Computed values

PuInOS2 (P4/nmm, tetragonal) was studied in hybrid DFT (HSE06), where its computed band gap equals 0.00 eV.
A (010)-oriented surface of HfCoSr4O8 (Cmmm, orthorhombic) (terminated by O over O and 2 Sr) was studied in r²SCAN+U, where its outward displacement of the outermost O atoms relative to the slab centre equals 0.00 Å.
Within GFN1-xTB (tight binding), anti-CdI2-type dititanium oxide (P-3m1, trigonal) (-1% [1-100] uniaxial strain) is found to have a volume of 12.5 Å³ per atom.
SnLa2SrO6 (R-3, rhombohedral) was studied in DFT (r2SCAN), where its electron effective mass for density of states calculations equals 0.55 m_0, its effective DOS N_c (T = 300 K) equals 1e+19 per cm³, its energy difference between the first and second conduction bands equals 0.39 eV, its m_h equals 1.3 m_0, its hole DOS mass m_dh equals 2.9 m_0 and its effective density of states for holes at room temperature equals 1.2e+20 per cm³.
Within DFT (r2SCAN), W3Mo4Cr (P4/mmm) is found to have a PDOS(E_F) of tungsten 5d orbitals per eV per atom of W of 0.39, a PDOS(E_F) of molybdenum 4d orbitals per eV per atom of Mo of 0.45 and a PDOS(E_F) of chromium 3d orbitals per eV per atom of Cr of 0.69.
Within hybrid DFT (HSE06), Al2Pt3 (P63/mmc, hexagonal) is found to have a computed band gap of 0.00 eV.
Within DFT (r2SCAN), PbSi6 (P21/m, monoclinic) is found to have a computed band gap of 0.00 eV.
GaAlO3 (Cc) was studied in DFT (r2SCAN), where its piezoelectric d coefficient for hydrostatic loading equals 3.3 pC/N, its max. piezoelectric shear coefficient d_shear equals 15.4 pC/N, its maximum thickness-shear electromechanical coupling coefficient k² equals 10.6 % and its figure of merit for sensing in a substrate-clamped film equals 11.1 GV/m.
Within hybrid DFT (HSE06), Na2NbI6 (R-3) is found to have a highest Nb on-site moment magnitude within atom-centered spheres of 0.79 Bohr magnetons.
Cs2Ga2As2O (C2/m) was studied in r²SCAN+rVV10, where its highest lattice vibrational frequency equals 725 cm-1, its highest LO phonon frequency at Γ equals 725 cm-1, its average phonon frequency ⟨ω⟩ equals 161 cm-1, its Debye temperature from the mean phonon frequency equals 310 K, its widest gap in the phonon density of states equals 360 cm-1 and its vibrational energy at 0 K equals 30.0 meV/atom.
P migration by the interstitial mechanism in Si2N2O (orthorhombic, charge +1) was studied in hybrid DFT (HSE06) (remark: this method missed its lab check), where its migration barrier along [0 0 1] equals 0.97 eV.
TiPr3Sb5 (P63/mcm, hexagonal) was studied in r²SCAN+rVV10, where its mean imaginary dielectric constant ε₂ due to interband transitions at wavelengths of 800 to 2500 nm equals 23.
Within DFT (r2SCAN), VULiO6 (P-1, triclinic) is found to have an electron effective mass for density of states calculations of 25 m_0, an effective DOS N_c (T = 300 K) of 3.2e+21 per cm³, an energy difference between the first and second conduction bands of 0.04 eV, a m_h of 3.6 m_0, a hole DOS mass m_dh of 3.8 m_0 and an effective density of states for holes at room temperature of 1.9e+20 per cm³.
Within PET-OMat-S (machine-learned potential), InScLu2N (P4/mmm, tetragonal) (fixed Y2ScInN cell) is found to have a polycrystalline shear modulus in the Voigt-Reuss-Hill approximation of 62.43 GPa, a polycrystalline Young's modulus (Hill) of 146.8 GPa, an elastic stiffness coefficient c11 of 146.4 GPa, an elastic stiffness coefficient c12 of 31.18 GPa, an elastic stiffness coefficient c13 of 41.05 GPa and an elastic stiffness coefficient c33 of 162.9 GPa.
Within BLYP, a (100)-oriented surface of Ir2SrSi2 (P4/nmm, tetragonal) (thickness t = 4.1 Å) is found to have a computed band gap of 0.00 eV.
AgNiC2O6 (C2/c, monoclinic) was studied in r²SCAN+U, where its volume equals 10.5 Å³ per atom.